Calculated properties

SnPd<sub>4</sub>As (Pnma, No. 62) was studied in DFT (r2SCAN), where its unit-cell volume (Z = 4) equals 390.0 Å³ and its volume per atom equals 16.25 Å³.
Li<sub>7</sub>Nb (Fm-3m, No. 225) was studied in DFT (r2SCAN), where its cell volume equals 599.1 Å³ and its number of atoms in the cell equals 32.
ordered Ga<sub>0.6</sub>Al<sub>0.4</sub>P (R3m, No. 160) was studied in DFT (r2SCAN), where its cell volume V (hexagonal axes, 30 atoms) equals 611.5 Å³.
AuSc<sub>2</sub>Hf (P4/mmm, No. 123) was studied in r2SCAN+SOC, where its volume of the conventional unit cell equals 84.76 Å³ and its number of formula units Z equals 1.
Pt<sub>2</sub>Sc<sub>7</sub>Te<sub>2</sub> (Imm2, No. 44) was studied in r2SCAN+rVV10, where its conventional cell volume equals 488.6 Å³ and its number of formula units Z equals 2.
Mg(BrO<sub>3</sub>)<sub>2</sub>·H<sub>2</sub>O (P2<sub>1</sub>/c, No. 14) was studied in r2SCAN0, where its conventional cell volume equals 661.9 Å³ and its number of formula units Z equals 4.
MoAg (P4/nmm, No. 129) was studied in MS2, where its unit-cell volume (Z = 2) equals 65.28 Å³ and its volume per atom equals 16.32 Å³.
Within SevenNet-l3i5 (machine-learned potential), ZrSiC<sub>2</sub> (P3m1, No. 156) is found to have a unit cell volume of 216.9 Å³ and a number of formula units Z of 4.
zinc oxysulfate (P2<sub>1</sub>/m, No. 11) was studied in DFT (r2SCAN), where its unit-cell volume equals 345.2 Å³ and its number of formula units Z equals 2.
Within r2SCAN+D3(BJ), antimony trisulfide (R-3m, No. 166) is found to have a unit cell volume (hexagonal axes, Z = 3) of 363.6 Å³.
Within DFT (r2SCAN), CdYLa<sub>6</sub> (P4mm, No. 99) is found to have a cell volume of 284.9 Å³ and a number of atoms in the cell of 8.
copper was studied in SevenNet-0 (machine-learned potential), where its cell volume V (4 atoms) equals 47.15 Å³.
HgBe4Se5 (C2) was studied in r2SCAN+rVV10, where its conventional cell volume equals 759.6 Å³, its number of atoms in the cell equals 40 and its volume per atom equals 18.99 Å³.
Within DFT (r2SCAN), ordered Si<sub>0.5</sub>Ge<sub>0.25</sub>Sn<sub>0.25</sub> (R3m, No. 160) is found to have a volume of the unit cell (hexagonal axes) of 289.8 Å³, a number of atoms in the cell of 12 and a volume per atom of 24.15 Å³.
Within OFR2, hafnium diantimonide (P4/nmm, No. 129) is found to have a conventional cell volume (Z = 2) of 142.0 Å³.
Zn<sub>3</sub>SnO<sub>4</sub> (P3m1, No. 156) was studied in SevenNet-l3i5 (machine-learned potential), where its unit cell volume equals 225.7 Å³ and its number of atoms in the cell equals 16.
GST (Cm, No. 8) was studied in DFT-LDA, where its unit cell volume equals 528.2 Å³ and its number of formula units Z equals 2.
AuCa (Cmcm) was studied in DFT-LDA, where its cell volume (Z = 4) equals 209.8 Å³.
WCo<sub>3</sub>N<sub>5</sub> (Cm, No. 8) was studied in DFT (r2SCAN), where its cell volume V equals 572.9 Å³ and its number of atoms in the cell equals 54.
Within DFT (PBEsol), MoPbBa<sub>2</sub>O<sub>6</sub> (C2/m, No. 12) is found to have a cell volume of 315.5 Å³ and a number of formula units Z of 2.
RhPtAl2 (Pmmm) was studied in mBEEF, where its unit-cell volume equals 54.05 Å³ and its number of atoms in the cell equals 4.
Li<sub>2</sub>MgSiS<sub>4</sub> (C2, No. 5) was studied in PBEsol+D3, where its cell volume equals 313.4 Å³ and its number of formula units Z equals 2.
ordered SrSi<sub>0.25</sub>Ge<sub>0.75</sub> (Cm, No. 8) was studied in hybrid DFT (HSE06), where its volume of the conventional unit cell equals 456.6 Å³ and its number of atoms in the cell equals 16.
CuBa<sub>2</sub>S<sub>3</sub> (P-6, No. 174) was studied in DFT (PBE), where its cell volume V equals 213.1 Å³ and its number of atoms in the cell equals 6.
Within SevenNet-l3i5 (machine-learned potential), Ba2SrTi3O9 (Cm) is found to have a cell volume V (Z = 2) of 394.0 Å³ and a volume per atom of 13.13 Å³.
W<sub>3</sub>O<sub>5</sub> (Pnnm, No. 58) was studied in hybrid DFT (HSE06), where its cell volume equals 397.1 Å³, its number of formula units Z equals 4 and its volume per atom equals 12.41 Å³.
Ga<sub>5</sub>Mg (C2/m, No. 12) was studied in MACE-MPA-0 (machine-learned potential), where its unit cell volume (12 atoms) equals 225.7 Å³ and its volume per atom equals 18.81 Å³.
ordered Cs<sub>0.5</sub>K<sub>0.5</sub>MgSb<sub>0.75</sub>As<sub>0.25</sub> (I4mm, No. 107) was studied in PET-OMAD-S (machine-learned potential), where its volume of the unit cell (24 atoms) equals 776.8 Å³.
Within r2SCAN+rVV10, ordered Li<sub>4</sub>GeTe<sub>0.5</sub>Se<sub>3.5</sub> (Pm, No. 6) is found to have a volume of the unit cell (18 atoms) of 414.9 Å³.
Within DFT (r2SCAN), Zn<sub>4</sub>Mg<sub>2</sub>Sr (I4/mmm, No. 139) is found to have a unit cell volume of 278.0 Å³, a number of atoms in the cell of 14 and a volume per atom of 19.86 Å³.
TiZrN (Cmmm, No. 65) was studied in HISS, where its unit cell volume (Z = 4) equals 166.6 Å³.
Pd<sub>3</sub>Cs<sub>2</sub>Se<sub>4</sub> (Fmmm, No. 69) was studied in MACE-MPA-0 (machine-learned potential), where its volume of the unit cell (Z = 4) equals 1086 Å³ and its volume per atom equals 30.15 Å³.